{"formula": "W2Y2O7", "sg": "C2/m", "xc": "r2SCAN+U with independent particles and r2SCAN+U's gap, where absorption reaches 1 per μm", "remark": "by direct transitions alone, 0.09 eV above the indirect gap", "optical absorption edge taken at α = 1 μm⁻¹ [eV]": 1.51}